{"compound": "(100)-oriented Y3Zr2InSn2 surface", "space_group": "Cmcm, orthorhombic", "method": "DFT (r2SCAN)", "remark": "on the Y side of (100), next to Y and Zr", "ΔE‡_diss from CH4(g) (r²SCAN) [eV]": 0.33, "energy barrier for CH4 dissociation from the molecularly adsorbed state (r²SCAN) [eV]": 0.57, "E_TS for CH4 dissociation in r2SCAN [eV]": 0.33, "r2SCAN energy of CH4 fragments coadsorbed on neighboring sites [eV]": -0.88}